Calculated properties

crystal  symmetry  case  method  margin of the class by G0W0 [eV]  inversion energy by G0W0 (negative if inverted) [eV]
Ag2MgSnTe4  I-42m  start: r²SCAN  G0W0's levels and their symmetry (from r2SCAN, with HSE06's spin-orbit coupling)  0.78  0.78
rhombohedral Bi2GeTe4  R-3m, #166  start: HSE06  G0W0 from HSE06 with spin-orbit coupling  0.17  -0.26